Calculated properties

InGa4AlP6 (space group P3m1) / HSE06 hybrid DFT / unit cell volume (Z = 1) 255.2 Å³